Computed values

YB6 (space group Pm-3m)
functional: r²SCAN
cohesive energy: 6.34 eV per atom